Calculated properties

SrCu2O2 (space group I4_1/amd, No. 141), neutral Cu-site vacancy, Cu-rich chemical potentials; r²SCAN; formation energy: 0.96 eV
Zr3WN6 (space group Cmc2_1, No. 36), neutral N-site vacancy (site 3 of 4), 40-atom host supercell, chemical potentials taken from the elemental phases; GGA-PBEsol; formation energy: 2.49 eV
Sc2MoAl3 (space group R-3m, No. 166), neutral Mo-on-Sc antisite defect, 24-atom host supercell, chemical potentials taken from the elemental phases; r²SCAN; formation energy: 1.68 eV
AgSn5 (space group Fmmm, No. 69), neutral Ag-on-Sn antisite defect (site 2 of 3), supercell of 24 atoms, under tin-rich conditions; TM (remark: doubtful: it includes the strain energy of another functional's geometry); formation energy: 0.72 eV
La3ScO (space group Pm-3m, No. 221), neutral H in an interstitial position, 35-atom host supercell, chemical potentials taken from the elemental phases; r²SCAN; formation energy: -0.74 eV
CaYSe2F (space group P4/nmm, No. 129), neutral F-site vacancy, 30-atom host supercell, chemical potentials taken from the elemental phases; GGA-PBEsol; formation energy: 4.33 eV
Ga3AlP4 (space group I-42m, No. 121), neutral P-site vacancy, P-rich chemical potentials; r²SCAN; formation energy: 4.16 eV
Mn6Co5Pt (space group Immm), neutral Co vacancy (site 2 of 3), 24-atom cell, from the pure elements; vdW-DF-cx (remark: doubtful: it includes the strain energy of another functional's geometry); formation energy: 1.99 eV
SnZnGe2O6 (space group R3), neutral O vacancy (2-fold site), 40-atom cell, from the pure elements; LDA (remark: doubtful: it includes the strain energy of another functional's geometry); formation energy: 3.62 eV
Sr2Zn3Ga5 (space group P-4m2, No. 115), neutral H in an interstitial position, 30-atom host supercell, chemical potentials taken from the elemental phases; PET-MAD-S 1.6 (machine-learned potential); formation energy: -0.02 eV
VB3 (space group C2/m), neutral B vacancy (3-fold site), 24-atom cell, V-rich; r²SCAN; formation energy: 1.80 eV
La4Si2O7Se3 (space group I4_1/amd, No. 141), neutral O-site vacancy, 32i, frac. coords. 0.12 0.11 0.04, μ_O at the O-rich limit; r²SCAN; formation energy: 5.94 eV
MnNiZn6 (space group P4/mmm, No. 123), neutral Mn-site vacancy, 32-atom host supercell, chemical potentials taken from the elemental phases; r2SCAN+rVV10; formation energy: 0.77 eV
EuRhAl4Si2 (space group P4/mmm, No. 123), neutral Rh-on-Si antisite defect, 32-atom host supercell, chemical potentials taken from the elemental phases; MACE-MPA-0 (machine-learned potential); formation energy: -1.11 eV
Ba2SrAu (space group P4/mmm, No. 123), neutral Au self-interstitial, 32-atom host supercell, chemical potentials taken from the elemental phases; optB88-vdW (remark: doubtful: it includes the strain energy of another functional's geometry); formation energy: -1.86 eV
InGa3AsSb3 (space group Pmm2, No. 25), neutral Ga-site vacancy (site 2 of 3), 32-atom host supercell, chemical potentials taken from the elemental phases; r2SCAN+D3(BJ)-ATM+SOC (remark: doubtful: it includes the strain energy of another functional's geometry); formation energy: 2.33 eV